PET-OMat-S (machine-learned potential) gives Pt2Co3Si4 (P3m1) a unit-cell volume (Z = 1) of 125.7 Å³.

optB88-vdW gives cubic diamond (C) a volume of the unit cell of 46.81 Å³ and a number of atoms in the cell of 8.

r²SCAN predicts that AlCuY2 (P4/mmm) has a cell volume V of 89.00 Å³ and a number of atoms in the cell of 4.

r2SCAN+rVV10 predicts that RbCsSiTe3 (P21/c) has a unit cell volume of 1016 Å³ and a number of formula units Z of 4.

HSE predicts that Cr3Si (Pm-3n) has a unit cell volume (8 atoms) of 88.01 Å³ and a volume per atom of 11.00 Å³.

rVV10 gives Al3InN3Sb (P3m1) a volume of the unit cell (Z = 1) of 124.2 Å³ and a volume per atom of 15.52 Å³.

r²SCAN predicts that Ti2CH2 (P-3m1) has a volume of the conventional unit cell of 41.50 Å³ and a number of formula units Z of 1.

MACE-MPA-0 (machine-learned potential) gives Ru4W3Ta2 (P-3m1) a volume of the conventional unit cell of 139.6 Å³ and a number of formula units Z of 1.

SCAN predicts that 3C-SiC (F-43m) has a cell volume V of 82.40 Å³ and a number of atoms in the cell of 8.

rigid-ion Morse (force field) predicts that Ti2Ca3O7 (Imm2) (remark: doubtful) has a unit cell volume (24 atoms) of 288.3 Å³.

LDA gives Sn3Ti5 (P63/mcm) a unit cell volume (Z = 2) of 287.5 Å³ and a volume per atom of 17.97 Å³.

r²SCAN predicts that MgS (F-43m) has a volume of the conventional unit cell of 180.7 Å³ and a number of formula units Z of 4.

r²SCAN predicts that ScCuSeS (C2/m) has a conventional cell volume (16 atoms) of 313.1 Å³.

r²SCAN predicts that Pb3PdBa (I4mm) has a volume of the conventional unit cell (10 atoms) of 300.4 Å³ and a volume per atom of 30.04 Å³.

r²SCAN predicts that HfZrSn2As2 (P4mm) has a cell volume V of 129.4 Å³ and a number of formula units Z of 1.

r2SCANh gives ordered PbZr0.5Ti0.5O3 (I4mm) a conventional cell volume of 269.8 Å³ and a number of atoms in the cell of 20.